Calculated properties

Crystal	Space group	Method	Calculated onset above band gap [eV]	Onset of direct absorption at 10 per μm [eV]	Direct absorption at 589 nm [per μm]	Efficiency of an ideal solar cell 0.5 μm thick by direct absorption [%]
Ag5Ba2Se6Y	C2/m, #12	r²SCAN+rVV10 shifted to the HSE06 gap	0.31	2.87	0.34	15.7
CmVO3	Pnma, #62	r²SCAN+U shifted to the HSE06 gap	0.03	2.97	0.00	16.7
F6Na2Rh	P4_2/mnm, #136	r²SCAN shifted to the HSE06 gap	0.02	5.00	0.00	4.0
GeSbTe3	R-3, #148	r²SCAN shifted to the HSE06 gap + SOC	0.00	1.25	57	7.6
Li3O8PtTl3	R-3m, #166	r²SCAN shifted to the HSE06 gap	0.22	3.35	0.17	15.8
Ag2ZnSiTe4	I-42m	r²SCAN+rVV10 shifted to the HSE06 gap	0.05	1.79	9.9	28.5
Cd2F9Tl3V	P-3m1, #164	r²SCAN+U shifted to the HSE06 gap	1.46	5.53	0.52	10.8
As2Ba6Cl3Rh	C2/m, #12	r²SCAN+rVV10 shifted to the HSE06 gap	0.03	2.14	4.9	21.5
Cs2NiO6Pu	C2/m, #12	r²SCAN+U shifted to the HSE06 gap	0.20	2.25	0.036	15.7
K2InNpBr8	P2/m	r²SCAN+rVV10 shifted to the HSE06 gap	0.25	4.58	0.00	10.5
As3Ca3Ga	Pnma, #62	r²SCAN shifted to the HSE06 gap	0.28	2.46	5.0	24.1
Cm2Br3	C2/m	r²SCAN+rVV10 shifted to the HSE06 gap	0.10	1.47	19	29.5
AgGe2InO6	C2/c, #15	r²SCAN shifted to the HSE06 gap	0.90	4.57	0.19	9.5
AuBaCeSSe2	Cmcm, #63	r²SCAN+rVV10 shifted to the HSE06 gap	0.47	3.94	0.00	6.7
FeNa4O3	Cc, #9	r²SCAN+U shifted to the HSE06 gap	0.06	3.87	0.00	9.7
Se2Sn	R-3m, #166	r²SCAN+rVV10 shifted to the HSE06 gap	0.80	2.78	2.0	14.4
Ba2O8Pt3	C2/m, #12	r²SCAN shifted to the HSE06 gap	0.17	3.95	0.00	8.0
Ag2CdS4Sn	Pmn2_1, #31	r²SCAN+rVV10 shifted to the HSE06 gap	0.12	2.81	5.8	29.4
KLiPbS2	C2/m, #12	r²SCAN+rVV10 shifted to the HSE06 gap	0.16	3.40	0.00	8.6
AlO13Pb4Sb3	R3m, #160	r²SCAN shifted to the HSE06 gap	0.87	3.89	0.00	2.5
Fr2Pd3S4	Fmmm	r²SCAN+rVV10 shifted to the HSE06 gap	0.15	2.76	0.00	11.3
Cl6CsRu	R-3m, #166	r²SCAN+rVV10 shifted to the HSE06 gap	0.17	2.08	17	23.6
GdIPo	Pmmn, #59	r²SCAN+rVV10 shifted to the HSE06 gap	0.44	2.46	1.3	16.7
LaYGeCl2	P3m1	r²SCAN+rVV10 shifted to the HSE06 gap	0.35	1.07	27	15.4